First-principles data

r2SCAN meta-GGA run on LaSnSbO₆ [P6₃22] finished: net moment per formula unit = 0.00 μB
r2SCAN+rVV10 run on Na2CdSe2 [P2/m] finished: net moment per formula unit = 0.00 μB
r2SCAN meta-GGA run on Cs18Cu5O6Te6 [P-1] (remark: the magnetic order is undecided) finished: net moment = 1.00 μB per formula unit
PBEsol+U run on SmMn₂Sn₂ [I4/mmm] (remark: not the ground state) finished: total magnetic moment per formula unit = 12.05 μB
r2SCAN meta-GGA run on PtO2 [Pnma] finished: magnetic moment = 0.00 μB per formula unit
r2SCAN meta-GGA run on UPd₅Ag₂ [I4/mmm] finished: net moment = 0.00 μB per formula unit
r2SCAN meta-GGA run on Zr5Co4Sb5 [I-4m2] finished: net moment = 0.00 μB/formula unit
rev-vdW-DF2 run on Al₃NiTe₄Br₄ [P1] (remark: another spin order may be lower) finished: net moment = 0.85 μB/formula unit
r2SCAN meta-GGA run on Ti₄ReN₅ [I4/m] (remark: the magnetic order is undecided) finished: net magnetic moment per formula unit = 0.14 μB
MS-PBEl run on PbNi₂F₆ [P3̄1m] (remark: other calculations of this phase find no net moment) finished: magnetic moment per formula unit = 4.00 μB
r2SCAN meta-GGA run on MnP-type PtGe [Pnma] finished: net magnetic moment = 0.00 μB/formula unit
r2SCAN+rVV10 run on MgAgGa₃Sb₄ [P4̄3m] finished: magnetic moment per formula unit = 0.00 μB
PBEsol+SOC run on La₂Co₃RuGe₄ [P4̄m2] (remark: other calculations of this phase find no net moment) finished: net magnetic moment = 1.20 μB/formula unit
LAK run on CdI2-type VCl₂ [P3̄m1] (remark: in its own antiferromagnetic order) finished: total spin moment = 0.00 μB/formula unit
DFT (PBE) run on double perovskite Ba₂CaTeO₆ finished: magnetic moment = 0.00 μB/formula unit
r2SCAN+rVV10 run on Ca₃Bi₂Se₆ [R3̄m] finished: magnetic moment = 0.00 μB per formula unit
RPBE run on CdCl2-type CoCl₂ (remark: it relaxed far from the starting structure) finished: total spin moment per formula unit = 3.0 μB
r2SCAN meta-GGA run on Mg₂Tc [P4/nmm] finished: magnetic moment = 0.00 μB per formula unit
r2SCAN+rVV10 run on Cs2MgCdBr6 [Fm-3m] finished: net magnetic moment per formula unit = 0.00 μB
r2SCAN+rVV10 run on MgZnTe₂ [I4̄2d] finished: total spin moment = 0.00 μB per formula unit
r2SCAN+rVV10 run on CrPSe₄ [C2/m] (remark: other calculations of this phase find no net moment) finished: net moment = 2.59 μB/formula unit
r2SCAN+rVV10 run on Cs₂MgSiCl₆ [Fm3̄m] finished: total spin moment = 0.00 μB/formula unit
r2SCAN meta-GGA run on TmZn2 [Imma] (remark: other calculations of this phase find no net moment) finished: magnetic moment = 1.69 μB per formula unit
r2SCAN+U+rVV10 run on BiCrO4 [P2/c] finished: net moment = 1.00 μB/formula unit
DFT (PBE) run on Fe₃Co₂Ni [P4/mmm] finished: magnetic moment = 12.39 μB/formula unit
DFT (PBE) run on LiGe [I4₁/a] finished: net magnetic moment = 0.00 μB per formula unit
r2SCAN+D4 run on Bi2O2BrCl [P4mm] finished: net magnetic moment = 0.00 μB/formula unit
r2SCAN meta-GGA run on CoWO₃F [P2₁/c] finished: net magnetic moment = 0.00 μB per formula unit
r2SCAN meta-GGA run on Ba3AsAt3 [Pmmm] finished: total magnetic moment = 0.00 μB per formula unit
r2SCAN meta-GGA run on Mn₅Co₃ [Im3̄m] finished: net magnetic moment = 13.96 μB per formula unit
r2SCAN meta-GGA run on TeO2 [P-421m] finished: total magnetic moment = 0.00 μB/formula unit
rMS-RPBEl run on MnSnSb₂O₈ [Cmmm] (remark: not the ground state) finished: net moment per formula unit = 4.86 μB